{"compound": "K5NaS4O12Cl2", "space_group": "P4/mnc", "method": "r²SCAN", "electron mass (in the ab plane) [m_e]": 4.4, "electron mass (along c) [m_e]": 0.82}
{"compound": "ordered Cs0.6Rb0.4H", "space_group": "C2/m", "method": "r2SCAN+rVV10", "electron mass (along b) [m_e]": 0.43, "electron mass (at 3° from the normal to the bc plane) [m_e]": 0.75, "electron mass (at 3° from c) [m_e]": 1.2}